BEEF-vdW gives Pb1 Te2 [Pa3̄, #205] a volume of 41 Å3/atom. r2SCAN+rVV10 predicts that amorphous In₈Se₆₁S₃₁ (remark: a learned potential made the glass; its conductivities tend to be high) has a k_min(300 K) in the Cahill-Pohl model of 0.27 W m-1 K-1, a high-temperature limit of the Cahill-Pohl minimum thermal conductivity of 0.27 W m-1 K-1, a P-wave velocity V_P of 2.21 km/s and a shear wave velocity of 1.20 km/s. r2SCAN predicts that Sr2CaPt2 [Immm] has a width of the hyperbolic region of 0.00 eV and an average imaginary part of the interband relative permittivity (800–2500 nm) of 22. PET-OMat-S (machine-learned potential) gives InGa3As2Sb2 [R3m] (-1.5% biaxial strain in the (11-20) plane) (remark: without LO-TO splitting) a maximum zone-center phonon frequency (no LO-TO splitting) of 248 1/cm. r2SCAN+U gives Fe6 Ge1 O8 [R3̄, #148] an E_form of -1.5 eV per atom. r2SCAN shifted to the HSE06 gap predicts that Co2RhS4 [Imma] has a computed onset–gap separation (E_onset − E_gap) of 0.03 eV, a photon energy at which the direct absorption coefficient reaches 10 μm⁻¹ of 1.61 eV, a direct absorption coefficient at 589 nm of 75 per μm and an ideal PCE at 0.5 μm absorber thickness (direct transitions only) of 31.0 %. PBEsol predicts that ZrTiPd2Si4 [P4mm] has a softest optical mode frequency at q = 0 (negative if unstable) of 117.0 1/cm, a phonon-limited basal-plane resistivity at 300 K of 36.22 micro-ohm cm, a 300 K lattice-scattering resistivity along c of 65.71 micro-ohm cm, an electron-phonon coupling parameter of 0.411 and an electron mean free path at 300 K of 4.460 nm. vdW-DF2 predicts that ordered WS₁.₅Te₀.₅ [P3m1, #156] (-2% uniaxial strain parallel to [112̄0]) has an E(ε) − E(0) of 4.478 meV/atom and a σ_uniaxial (tensile > 0) of -3.325 GPa. HSE06 predicts that substitutional Si on the Al site in ordered Ga₀.₅Al₀.₅Sb [P4̄m2, #115] has a (1+/0) level's depth below the conduction band minimum of 0.01 eV. r2SCAN gives ZnAl3 [R-3m] an interband part of Im ε(ω) at a photon energy of 0.5 eV of 179, an interband part of Im ε(ω) at a photon energy of 0.75 eV of 107, an interband part of Im ε(ω) at a photon energy of 1 eV of 60, an interband part of Im ε(ω) at a photon energy of 1.25 eV of 40, an interband part of Im ε(ω) at a photon energy of 1.5 eV of 35 and an interband part of Im ε(ω) at a photon energy of 2 eV of 31. HSE06 gives Mo2 Nb1 W1 [Ama2, #40] an average DOS within approximately ±0.4 eV of the Fermi level of 0.535 states/eV per atom, an ω_max(Γ) of the simulation cell of 288.6 1/cm and a mixing enthalpy with respect to Pm3̄n Nb₃W and Pm3̄n Mo₃W of -46.98 meV/atom. r2SCAN gives Li2 O1 [Pn3̄m, #224] a crystal density of 1.40 g/cc, an energy above the lowest-energy combination of other phases of 326 meV/atom and a cohesive energy (E_coh) of 3.65 eV per atom. Experiment gives Li2 O1 (Fm-3m) a density of 2 g/cm³ (293 K) and a cohesive energy of 4.01 eV per atom (heats of formation).